First-principles data

r2SCAN predicts that hexagonal barium magnesium arsenide (BaMgAs2) (P-6m2) has a unit cell volume (4 atoms) of 112.7 Å³.

r2SCAN+rVV10 gives tetragonal copper gallium iodide (CuGaI4) (I-42m) a unit cell volume of 417.4 Å³, a number of formula units Z of 2 and a volume per atom of 34.78 Å³.

MACE-MPA-0 (machine-learned potential) predicts that cubic intermetallic TiRuAl2 (F-43m) has a unit cell volume of 236.1 Å³ and a number of atoms in the cell of 16.

r2SCAN gives Cu2MoTe4 (I-43m) a unit cell volume of 1592 Å³, a number of atoms in the cell of 42 and a volume per atom of 37.90 Å³.

PET-OMat-S (machine-learned potential) predicts that chalcopyrite AgGaTe2 has a unit cell volume of 507.6 Å³, a number of atoms in the cell of 16 and a volume per atom of 31.73 Å³.

PET-OMat-S (machine-learned potential) predicts that tetragonal zinc cadmium mercury sulfide (ZnCd2HgS4) (I-42m) has a unit cell volume (16 atoms) of 395.1 Å³ and a volume per atom of 24.70 Å³.

r2SCAN+rVV10 predicts that cubic In27AsP26 (F-43m) has a unit cell volume (Z = 4) of 5525 Å³.

rev-vdW-DF2 gives TlOH (R-3m) a unit cell volume (hexagonal axes, 18 atoms) of 303.8 Å³.